Simulation summary

| compound | symmetry | system | functional | result |
|---|---|---|---|---|
| ReCo2Ge | Fm-3m | - | PBEsol+DMFT | linear specific heat coefficient γ 23.224 mJ/(mol K²) |
| La2PtCuSn4 | Amm2 | - | DFT (r2SCAN) | distance to the convex hull 9 meV atom⁻¹; cohesive energy (E_coh) 4.58 eV atom⁻¹; DOS at EF 0.30 per eV per atom; Sommerfeld constant without mass enhancement 5.68 mJ/(mol K²); density ρ 8.43 g/cm3; formation energy E_f calculated with spin–orbit coupling (SOC) -0.760 eV atom⁻¹ |
| Fe2Co | Cmmm | - | DFT (r2SCAN) | distance to the convex hull 39 meV atom⁻¹; cohesive energy (E_coh) 4.81 eV atom⁻¹; DOS at EF 0.36 per eV per atom; Sommerfeld constant without mass enhancement 2.55 mJ/(mol K²); density ρ 8.25 g/cm3 |
| Y3ReB7 | Cmcm | - | DFT (r2SCAN) | distance to the convex hull 0.0 meV atom⁻¹; cohesive energy (E_coh) 6.42 eV atom⁻¹; DOS at EF 0.30 per eV per atom; Sommerfeld constant without mass enhancement 7.7 mJ/(mol K²); density ρ 6.70 g/cm3; formation energy E_f calculated with spin–orbit coupling (SOC) -0.662 eV atom⁻¹ |
| Y3Hf3TaN8 | R-3m | - | DFT (r2SCAN) | distance to the convex hull 48 meV atom⁻¹; cohesive energy (E_coh) 7.02 eV atom⁻¹; DOS at EF 0.15 per eV per atom; Sommerfeld constant without mass enhancement 5.2 mJ/(mol K²); density ρ 9.13 g/cm3; formation energy E_f calculated with spin–orbit coupling (SOC) -1.831 eV atom⁻¹ |
| Ti2Ta2N3 | Fmmm | - | PBEsol+DMFT | linear specific heat coefficient γ 9.380 mJ/(mol K²) |
| ZrPd8Al2 | C2/m | - | DFT (r2SCAN) | distance to the convex hull 70 meV atom⁻¹; cohesive energy (E_coh) 4.86 eV atom⁻¹; DOS at EF 0.43 per eV per atom; Sommerfeld constant without mass enhancement 11.2 mJ/(mol K²); density ρ 9.92 g/cm3 |
| RbNp2Cl8 | P-1 | - | r2SCAN+rVV10 | distance to the convex hull 1 meV atom⁻¹; cohesive energy (E_coh) 4.30 eV atom⁻¹; DOS at EF 0.51 per eV per atom; Sommerfeld constant without mass enhancement 13.1 mJ/(mol K²); density ρ 4.94 g/cm3; formation energy E_f calculated with spin–orbit coupling (SOC) -2.351 eV atom⁻¹ |
| CoNiGe4 | R-3m | - | DFT (r2SCAN) | distance to the convex hull 47 meV atom⁻¹; cohesive energy (E_coh) 4.23 eV atom⁻¹; DOS at EF 0.26 per eV per atom; Sommerfeld constant without mass enhancement 3.66 mJ/(mol K²); density ρ 7.60 g/cm3 |
| MgPdZnIn | Pmmm | - | DFT (r2SCAN) | distance to the convex hull 115 meV atom⁻¹; cohesive energy (E_coh) 2.77 eV atom⁻¹; DOS at EF 0.29 per eV per atom; Sommerfeld constant without mass enhancement 2.72 mJ/(mol K²); density ρ 7.54 g/cm3 |
| Y11Co4In9 | Cmmm | - | DFT (r2SCAN) | distance to the convex hull 12 meV atom⁻¹; cohesive energy (E_coh) 4.07 eV atom⁻¹; DOS at EF 0.49 per eV per atom; Sommerfeld constant without mass enhancement 27.8 mJ/(mol K²); density ρ 6.50 g/cm3 |
| Zr6CrSb2 | P-62m | uniaxially strained by -0.5% along [1-100] | PBEsol+DMFT | linear specific heat coefficient γ 17.910 mJ/(mol K²) |
| Mg14MnVO16 | P4/mmm | - | r2SCAN+U | S_vib at 50 K 6 J/(mol K); S_vib at 100 K 51 J/(mol K); S_vib at 200 K 246 J/(mol K); S_vib at 298 K 458 J/(mol K); S_vib at 600 K 931 J/(mol K); S_vib at 1000 K 1322 J/(mol K) |
| Sc6SbO12 | R-3 | - | DFT (r2SCAN) | S_vib at 50 K 15 J/(mol K); S_vib at 100 K 68 J/(mol K); S_vib at 200 K 215 J/(mol K); S_vib at 298 K 346 J/(mol K); S_vib at 600 K 633 J/(mol K); S_vib at 1000 K 864 J/(mol K) |
| LaY2In | I-4m2 | - | DFT (r2SCAN) | distance to the convex hull 72 meV atom⁻¹; cohesive energy (E_coh) 3.95 eV atom⁻¹; DOS at EF 0.87 per eV per atom; Sommerfeld constant without mass enhancement 8.24 mJ/(mol K²); density ρ 5.90 g/cm3 |
| dicobalt carbide (Co2C) | Pnnm | - | PBEsol+DMFT | linear specific heat coefficient γ 9.612 mJ/(mol K²) |